crystal & symmetry & system & method & remark & result \\
\hline
calcium bismuth fluoride (Ca$_2$BiF) & P2$_1$/c & - & r2SCAN+rVV10 & - & electron mass (along b) 0.33 m_e; electron mass (along c) 0.36 m_e; electron mass (normal to the bc plane) 4.3 m_e \\
Ti3Ta2NbC6 & C2/m & - & r²SCAN & - & elastic constant (C11) 584 GPa; elastic constant (C12) 144 GPa; elastic constant (C13) 157 GPa; elastic constant (C22) 587 GPa; elastic constant (C23) 158 GPa; elastic constant (C33) 557 GPa \\
LaPt$_2$Ga intermetallic & Pnma & - & r²SCAN & - & energy of formation -1.11 eV/atom \\
Sn$_2$BNSe$_2$ & P2$_1$ & - & r2SCAN+rVV10 & - & energy of formation -0.75 eV/atom \\
Cs3NbO2S2 & Imm2 & - & r²SCAN & - & mean electron mass 0.64 m_e \\
Hf$_3$Cu$_2$Zn$_7$ intermetallic & R$\bar{3}$m & - & r²SCAN & - & log moment slope with log volume 0.33; hydrostatic bulk modulus 129 GPa \\
TiCuAl$_4$ intermetallic & Cmmm & - & HISS+SOC & - & calculated band gap 0.00 eV \\
RbK2P & Fm-3m, No. 225 & - & BEEF-vdW & - & shear modulus (Hill average) 6.94 GPa; Young's modulus (Hill average) 17.88 GPa; elastic constant C11 19.56 GPa; elastic constant C12 11.31 GPa; elastic constant C44 9.84 GPa \\
Ca2SF2 & I4/mmm & - & r²SCAN & - & volume 16.5 Å³/atom \\
BaCa$_6$ intermetallic & R$\bar{3}$ & - & HSE06 & - & calculated band gap 0.00 eV \\
indium gallium antimonide (In$_3$Ga$_2$Sb$_5$) & I$\bar{4}$m2 & sheared by +1.5% between the [110] and [001] axes & HSE06 & - & calculated smallest direct gap 0.260 eV \\
zirconium tin antimonide (ZrSnSb) & P4/nmm & - & r²SCAN & - & electrons per atom (filled shells, Zr 4d) 3.2; band centre from the Fermi level (filled shells, Zr 4d) -1.83 eV; electrons per atom (filled shells, Sn 5s) 1.3; band centre from the Fermi level (filled shells, Sn 5s) -7.64 eV; electrons per atom (filled shells, Sn 5p) 2.7; electrons per atom (filled shells, Sb 5s) 1.6 \\
Ga7AlS8 & P3m1 & - & PBEsol+D3(BJ) & - & calculated smallest direct gap 1.748 eV \\
silver indium tungsten oxide (AgInW$_2$O$_8$) & P2/c & substitutional N impurity at the O site, 4g (0.38, 0.12, 0.9) & r2SCAN with HSE06 band edges & - & zero phonon line (electron capture at charge 0) 2.69 eV; relaxation energy (electron capture at charge 0) 0.51 eV; mean phonon energy (electron capture at charge 0) 69 meV; lower bound on the Huang Rhys factor (electron capture at charge 0) 7.3; classical barrier to nonradiative capture (electron capture at charge 0) 2.34 eV; emission peak if radiative (electron capture at charge 0) 2.18 eV \\
Ca2Au2Pb & P4/mbm & - & r²SCAN & - & calculated band gap 0.00 eV \\
copper tantalum vanadium selenide (Cu$_6$TaVSe$_8$) & P$\bar{4}$m2 & - & r2SCAN shifted to the HSE06 gap & - & refractive index at long wavelengths 2.72; electronic permittivity 7.42; refractive index at 589 nm 3.16; birefringence at long wavelengths 0.001; birefringence at 589 nm 0.001; onset of direct absorption at 1 per μm 2.29 eV \\
zinc-blende GaN & F-43m & N vacancy, in the growth that favours it most & r2SCAN with HSE06 band edges & - & formation energy with Fermi level at valence band top (charge +3) -0.44 eV; formation energy with Fermi level at valence band top (charge +2) -0.31 eV; formation energy with Fermi level at valence band top (charge +1) -0.01 eV; formation energy with Fermi level at valence band top (charge 0) 2.81 eV; formation energy with Fermi level at valence band top (charge -1) 6.03 eV \\
Sr2AlNbO6 & I4/m & -1.2% uniaxial strain along [110] & MACE-MPA-0+D3(BJ) (machine-learned potential) & - & energy relative to the unstrained cell 1.311 meV/atom; uniaxial stress, positive in tension -2.974 GPa \\
TbZn$_2$ intermetallic & Imma & - & r²SCAN & - & shear modulus 41.4 GPa; Young's modulus 104 GPa; Poisson ratio 0.26; density 8.12 g/cm³; hydrostatic bulk modulus 71.4 GPa; universal anisotropy index 0.33 \\
PtAgTlH6 & P312 & - & r²SCAN & - & energy above hull 47 meV/atom; cohesive energy 2.73 eV/atom; density 7.32 g/cm³; formation energy with spin-orbit coupling 0.022 eV/atom \\
Pb$_5$S$_4$Se & C2/m & - & PET-OMat-S (machine-learned potential) & - & lowest optical phonon at the zone centre (negative if imaginary) 29.46 cm⁻¹ \\
amorphous Ge16Te84 & - & - & r2SCAN+D3 & a learned potential made the glass & formation energy 0.085 eV/atom \\
MnIrAl$_2$ intermetallic & I4/mmm & - & r²SCAN & - & net moment 0.00 μB/atom \\
Ca$_4$CdPb$_2$ intermetallic & R$\bar{3}$m & - & PET-MAD-S 1.6 (machine-learned potential) & without LO-TO splitting & top optical phonon 172 cm-1 \\
LaPrNd$_2$O$_4$Se$_3$ & Amm2 & - & r²SCAN & - & mean electron mass 0.27 m_e \\
lanthanum bismuth vanadium oxide (La$_2$BiV$_3$O$_{12}$) & C2/c & - & HSE06 & - & calculated band gap 3.98 eV \\
Ag2CdSiTe2Se2 & C2 & - & r²SCAN & signs depend on the cell's orientation & second-harmonic coefficient (d23) -79.2 pm/V; second-harmonic coefficient (d22) -52.8 pm/V; second-harmonic coefficient (d14) -45.5 pm/V; second-harmonic coefficient (d16) -6.27 pm/V \\
Ag$_2$GeTe$_3$ & Cmc2$_1$ & hole transport & r2SCAN + spin-orbit coupling & The undoped crystal's own electrons and holes change the coefficient by 10 μV/K or more up to 10¹⁸ per cm³ at 300 K, up to 10¹⁹ at 600 K and up to 10²⁰ at 900 K, and the second set's often at heavier doping and lower temperature too. Those values, of which some even have their sign reversed, hang on the gap, and on giving electrons and holes the same relaxation time. r2SCAN usually makes a gap too narrow. HSE06 gives these bands a gap of 0.44 eV & highest power factor over relaxation time (with a coefficient of at least 100 microvolt per K, 300 K) 3.9 ×10¹⁰ W/(m K² s) \\
Pd$_4$CuAg intermetallic & P4/mmm & - & r²SCAN & - & permittivity at 633 nm (ε1) -11; permittivity at 633 nm (ε2) 18 \\
AcSbO$_2$Se & Cmcm & - & r²SCAN & - & electron density of states mass 0.77 m_e; effective density of conduction states at 300 K 1.7e+19 per cm³; distance to the next conduction band 0.81 eV; hole mass 1.1 m_e; hole density of states mass 6.3 m_e; effective density of valence states at 300 K 3.9e+20 per cm³ \\
orthorhombic K$_2$PtS$_2$ (001) grown on cubic C (100) & - & - & r2SCAN+rVV10 & - & work of separation 0.476 J/m²; shortest distance across 3.05 Å; interface dipole -2.33 eV \\
zirconium manganese tin germanide (ZrMn$_6$Sn$_4$Ge$_2$) & P6/mmm & - & r²SCAN & - & energy of formation -0.20 eV/atom \\